1. tetragonal Th2In (space group I4/mcm, tetragonal): r²SCAN+rVV10 unit cell volume (Z = 4) 364.2 Å³, volume per atom 30.35 Å³
2. FeSO4 (space group Pnma): r²SCAN+U cell volume (Z = 4) 286.1 Å³, volume per atom 11.92 Å³
3. trigonal B2AlN3 (space group P3m1, trigonal): PET-OMAD-S (machine-learned potential) unit cell volume (6 atoms) 44.30 Å³
4. monoclinic Pb2PtI6 (space group C2/m, monoclinic): r²SCAN+rVV10 volume of the unit cell (18 atoms) 674.1 Å³
5. CsC4 (space group Pmma): r²SCAN+rVV10 cell volume V 129.5 Å³, number of atoms in the cell 10
6. monoclinic Ba3Zn2Sn2Pb2 (space group Cm, monoclinic): MACE-MPA-0 (machine-learned potential) unit cell volume 617.6 Å³, number of formula units Z 2, volume per atom 34.31 Å³
7. tetragonal Zn4ZrP2Bi2 (space group P4/mmm, tetragonal): DFT (PBEsol) unit cell volume (Z = 1) 197.7 Å³
8. In (space group I4/mmm): mBEEF volume of the conventional unit cell 51.88 Å³, number of atoms in the cell 2
9. AlSi6 (space group C2/c): DFT (r2SCAN) cell volume (Z = 20) 2761 Å³, volume per atom 19.72 Å³
10. Zn3Sb2 (space group Pn-3m): PBE+D3 cell volume (10 atoms) 247.9 Å³, volume per atom 24.79 Å³
11. tetragonal InSi2Sb (space group I-42d, tetragonal): r²SCAN+rVV10 volume of the conventional unit cell (16 atoms) 433.8 Å³, volume per atom 27.11 Å³
12. PtAuSi2 (space group P21/m): DFT (PBE) cell volume (8 atoms) 137.1 Å³, volume per atom 17.14 Å³
13. orthorhombic PbO (lead(II) oxide) (space group Pmn21, orthorhombic): vdW-DF2 unit-cell volume 88.54 Å³, number of formula units Z 2
14. tetragonal Ti2Cu3 (space group I4/mmm, tetragonal): PET-OMat-S (machine-learned potential) unit cell volume (10 atoms) 139.2 Å³
15. G-phase Zr6Co7Al16: DFT (r2SCAN) conventional cell volume (Z = 4) 1730 Å³
16. orthorhombic W2CoB2 (space group Immm, orthorhombic): DFT (PBE) unit cell volume (Z = 2) 103.5 Å³
17. orthorhombic CaPd2SiAs (space group Fmm2, orthorhombic): PET-MAD-S 1.6 (machine-learned potential) unit cell volume 360.3 Å³, number of formula units Z 4
18. orthorhombic Zn3Se2S (space group Imm2, orthorhombic): BLYP volume of the conventional unit cell 288.3 Å³, number of atoms in the cell 12
19. tetragonal HgInAsSe (space group P-4m2, tetragonal): DFT (PBE) cell volume (16 atoms) 486.9 Å³
20. tetragonal MnFe2Rh (space group I4/mmm, tetragonal): optPBE-vdW (remark: doubtful) unit cell volume (8 atoms) 93.16 Å³
21. tetragonal Mg3PtAu2 (space group P4/mmm, tetragonal): DFT (LDA) conventional cell volume (6 atoms) 96.95 Å³, volume per atom 16.16 Å³
22. CoCuSbP (space group P3m1): DFT (r2SCAN) conventional cell volume 62.44 Å³, number of formula units Z 1, volume per atom 15.61 Å³
23. tetragonal KLaRu4P4 (space group P4/mmm, tetragonal): DFT (r2SCAN) conventional cell volume 190.4 Å³, number of atoms in the cell 10
24. rutile-type iridium oxide: MACE-MPA-0 (machine-learned potential) volume of the unit cell 66.66 Å³, number of atoms in the cell 6